Simulation summary

MEAM (force field) predicts that Pt has a unit cell volume (4 atoms) of 60.12 Å³.